According to DFT (r2SCAN), Hf3TiFe4 in P4/mmm has a cell volume V of 117.8 Å³ and a number of formula units Z of 1.
According to DFT (r2SCAN), Ga3Ta2 in P-1, No. 2 has a conventional cell volume of 81.51 Å³ and a number of atoms in the cell of 5.
According to DFT (r2SCAN), NbV2Si in Ama2 has a volume of the conventional unit cell (16 atoms) of 225.7 Å³.
According to DFT (PBE), WC-type VN in P-6m2 has a unit-cell volume of 17.32 Å³, a number of atoms in the cell of 2 and a volume per atom of 8.659 Å³.